r2SCAN predicts that Mg12Pd5Ga2 (space group C2/m, no. 12) has a states at the Fermi level per eV per atom of its element (Pd 4d) of 0.14, a states at the Fermi level per eV per atom of its element (Ga 4s) of 0.057 and a states at the Fermi level per eV per atom of its element (Ga 4p) of 0.59.